{"compound": "orthorhombic Ca2RuO4", "space_group": "Cmce", "method": "DFT (r2SCAN)", "mean Bader charge on calcium atoms [e]": 1.59, "mean Bader charge on ruthenium atoms [e]": 1.83, "mean Bader charge on oxygen atoms [e]": -1.25}